First-principles data

Compound; Symmetry; System; Theory; Remark; Result; measured
Mg5Se3Te3Zn; P3m1, trigonal; +0.75% biaxial strain in the (11-20) plane; r2SCAN meta-GGA; -; volume 29.3 Å³/atom; -
Co4CuV5; P4/mmm, tetragonal; -; r²SCAN-L; doubtful: it includes the strain energy of another functional's geometry; formation energy -0.05 eV/atom; -
Sr4Zn2In; R-3m; -; r2SCAN meta-GGA; -; "interband ε2 (0.5 eV) 57; interband ε2 (0.75 eV) 54; interband ε2 (1 eV) 39; interband ε2 (1.25 eV) 26; interband ε2 (1.5 eV) 15; interband ε2 (2 eV) 9.3"; -
C32H36N2O4S2; P-1; -; HSE06 hybrid DFT; -; calculated band gap 2.74 eV; -
Bi2CdGe; I-42d, tetragonal; -; r²SCAN+rVV10; -; formation energy 0.17 eV/atom; -
PdSn4; P4/nbm; (100) surface, 12.9 Å film; HISS; doubtful: it includes the strain energy of another functional's geometry; surface energy 0.72 J/m2; -
NiRh4TiZn2; P4/mmm, tetragonal; -; r2SCAN meta-GGA; -; states at the Fermi level 0.22 per eV per atom; -
BaGa2MgPd; Imm2, orthorhombic; -; r2SCAN meta-GGA; -; "interband ε2 (3 eV) 9.1; interband ε2 (5 eV) 4.9"; -
CuLuS3Sr; Cmcm, orthorhombic; Mg_Lu center; r²SCAN with HSE06 band edges; -; "transition level above valence band (0/-1) 0.05 eV; transition level below conduction band (0/-1) 2.22 eV"; -
AlBi2K2Na; Ibam, orthorhombic; -; r²SCAN+rVV10; -; band centre from the valence band top (filled shells, Bi 6p) -1.32 eV; -
Br6TaTe2; P-1, triclinic; -; r²SCAN+rVV10; -; "shear modulus 6.6 GPa; Young's modulus 17.1 GPa; Poisson ratio 0.29; density 5.19 g/cm³; hydrostatic bulk modulus 13.1 GPa; universal anisotropy index 1.6"; -
Br4CoLi; I-4, tetragonal; -; AM05; -; volume 31.1 Å³/atom; -
Ba2LuBiO6; R-3; electrons; HSE06 + spin-orbit coupling; -; "Seebeck coefficient at 900 K (doping 1e+18 per cm³) -537 μV/K; Seebeck coefficient at 900 K (doping 1e+19 per cm³) -342 μV/K; Seebeck coefficient at 900 K (doping 1e+20 per cm³) -181 μV/K; Seebeck coefficient at 900 K (doping 1e+21 per cm³) -94 μV/K"; -
FeNiPt; P-6m2, hexagonal; -; v2-sregTM; -; calculated band gap 0.00 eV; -
CrHfN4V2; Cmmm, orthorhombic; on the lattice of TiV2CrN4; PBEsol+DMFT; -; "largest lasting moment of a d shell in the paramagnet 1.704 μB; largest instantaneous moment of a d shell 2.365 μB"; -
RuSiTi; Pnma, orthorhombic; +2% uniaxial strain along [010]; r²SCAN+D3(BJ); -; "energy relative to the unstrained cell 3.512 meV/atom; uniaxial stress, positive in tension 3.600 GPa"; -
LaN3Zn3; P63/mmc, hexagonal; at 300 K; r2SCAN meta-GGA; -; "cubic forces at classical thermal displacements percent of harmonic 18; four phonon percent of heat carrying phonons scattering 10; tunnelling percent of conductivity 12"; -
β-O4SiSr2; -; V_Sr center, site 4e at 0.31 0.16 0.08; r²SCAN with HSE06 band edges; further charges may be stable; emission width at 300 K (electron capture at charge -1) 0.81 eV; -
CuN3; I41/amd; -; r²SCAN-L; -; calculated smallest direct gap 0.972 eV; CuN3 (I41/a): band gap = 4.17 eV
Ag2GeHgTe4; I-4, tetragonal; at 300 K; r²SCAN+rVV10; -; "lattice thermal conductivity 0.40 W/(m K); isotopically pure lattice thermal conductivity 0.40 W/(m K); lattice thermal conductivity in 100 nm grains 0.35 W/(m K); lattice thermal diffusivity 0.31 mm²/s; isochoric heat capacity 1.27 MJ/(m³ K); heat capacity weighted anharmonic linewidth percent of frequency 7.4"; -
Ag2AsO6V; P-1, triclinic; Vac_As center, in the growth that favours it most; r²SCAN with HSE06 band edges; -; "formation energy with Fermi level at valence band top (charge 0) 5.92 eV; formation energy with Fermi level at valence band top (charge -2) 8.52 eV; formation energy with Fermi level at valence band top (charge -4) 12.12 eV"; -
CdPo4SnTl2; I-42m, tetragonal; -; r²SCAN+rVV10; -; "nearest neighbours (Sn–Po) 2.89 Å; nearest neighbours (Cd–Po) 2.96 Å; nearest neighbours (Tl–Po) 3.63 Å"; -
CsS4Ta26; P4/mmm, tetragonal; -; r2SCAN meta-GGA; -; formation energy -0.30 eV/atom; -
CsYVS4; P21/m; -; r²SCAN+rVV10; -; "electrons per atom (filled shells, Cs 5p) 6.0; band centre from the valence band top (filled shells, Cs 5p) -8.83 eV; electrons per atom (filled shells, Y 4d) 1.7; electrons per atom (filled shells, V 3d) 3.7; band centre from the valence band top (filled shells, V 3d) -3.10 eV; electrons per atom (filled shells, S 3p) 4.7"; -
C22H24CoN4O8; P-1, triclinic; -; r²SCAN+rVV10 shifted to the HSE06 gap; -; "refractive index at 589 nm (at 9° from a) 1.54; refractive index at 589 nm (at 25° from c) 1.76; refractive index at 589 nm (at 25° from b) 1.85"; -
BO6Sc3; Cmc21, orthorhombic; -; r²SCAN shifted to the HSE06 gap; -; "refractive index at 589 nm (along a) 2.02; refractive index at 589 nm (along b) 1.98; refractive index at 589 nm (along c) 2.02"; -
CoAu3; R-3m; -; DFT-LDA; doubtful: it includes the strain energy of another functional's geometry; formation energy 0.22 eV/atom; -
wurtzite AlN; P63mc; -; TM; -; hole mass (harmonic mean over directions) 0.692 m_e; -
C4N4NiZn; P42/mcm, tetragonal; -; r2SCAN meta-GGA; -; "quadrupole coupling size (Ni) 19.9 MHz; highest NQR line (Ni) 9.95 MHz; field gradient Vzz (C) -5.69 ×10²¹ V/m²; field gradient's asymmetry (C) 0.08; field gradient Vzz (N) -4.50 ×10²¹ V/m²; field gradient's asymmetry (N) 0.34"; -
Ho2O14S2Te2Zn; P-1, triclinic; -; r2SCAN meta-GGA; -; "elastic constant (C44) 40.9 GPa; elastic constant (C55) 42.1 GPa; elastic constant (C66) 27.6 GPa; elastic constant (C14) 6.8 GPa; elastic constant (C15) -9.3 GPa; elastic constant (C16) 16.8 GPa"; -
LaMg4Ni2; P42/mnm, tetragonal; -; r2SCAN meta-GGA; -; "reflectance (450 nm) 66 %; reflectance (550 nm) 61 %; reflectance (633 nm) 63 %; reflectance (650 nm) 65 %"; -
Ba2NpO6Pa; Fm-3m, cubic; -; r2SCAN meta-GGA; -; states at Fermi level with spin-orbit coupling 0.70 per eV per atom; -